crystal & symmetry & functional & result \\
\hline
CsKHfO$_3$ (cesium potassium hafnium oxide) & Cmcm & r²SCAN & calculated least direct gap 4.33 eV; calculated band gap with spin-orbit coupling 4.29 eV \\
TlCuOsCl$_6$ (thallium copper osmium chloride) & C2 & HSE06 & calculated least direct gap 0.96 eV \\
C$_{12}$H$_{17}$NO$_4$S & P2$_1$ & HSE06 & calculated least direct gap 5.27 eV; calculated band gap with spin-orbit coupling 5.21 eV \\
Cs$_2$KRuO$_4$ (cesium potassium ruthenium oxide) & I$\bar{4}$ & HSE06 & calculated least direct gap 2.40 eV \\
Cs$_3$Rb$_3$Zn$_2$O$_5$ (cesium rubidium zinc oxide) & Cm & HSE06 & calculated least direct gap 3.17 eV; calculated band gap with spin-orbit coupling 3.04 eV \\
ScAlCO & R$\bar{3}$m & HSE06 & calculated least direct gap 2.42 eV \\
C$_4$H$_{16}$Fe$_3$N$_4$Se$_4$ & C2/c & r²SCAN+rVV10 & calculated least direct gap 0.67 eV \\
ZnInAl$_2$As$_3$Se & R3m & HSE06 & calculated least direct gap 1.47 eV; calculated band gap with spin-orbit coupling 1.34 eV; density 4.59 g/cm³; energy above competing phases 26 meV/atom \\
CaSn$_2$O$_5$ (calcium tin oxide) & Cmcm & HSE06 & calculated least direct gap 3.36 eV; calculated band gap with spin-orbit coupling 3.29 eV; density 5.23 g/cm³; energy above competing phases 80 meV/atom \\
ordered Cd$_{0.2}$Zn$_{0.8}$Se$_{0.8}$S$_{0.2}$ & Imm2 & HSE06 & calculated least direct gap 2.30 eV \\
TlPb$_2$BrF$_4$ & P4/mmm & HSE06 & calculated least direct gap 3.88 eV; calculated band gap with spin-orbit coupling 3.50 eV; calculated least direct gap with spin-orbit coupling 3.60 eV \\
BaBS$_3$ & P1 & HSE06 & calculated least direct gap 2.65 eV \\